According to DFT-PBEsol, tetragonal Ag$_{2}$MgSe$_{4}$Sn (space group #111) has a cell volume V (Z = 1) of 213.7 Å³ and a volume per atom of 26.71 Å³. At the RPBE level, cubic GeTi (space group #216) shows a cell volume V of 209.3 Å³, a number of formula units Z of 4 and a volume per atom of 26.17 Å³. According to DFT (r2SCAN), orthorhombic O$_{4}$Se$_{3}$Sm$_{4}$ (space group #38) has a conventional cell volume (22 atoms) of 422.4 Å³ and a volume per atom of 19.20 Å³. At the DFT-PBEsol level, trigonal ordered Si$_{0.5}$Sn$_{0.5}$ (space group #156) shows a cell volume V (6 atoms) of 160.3 Å³.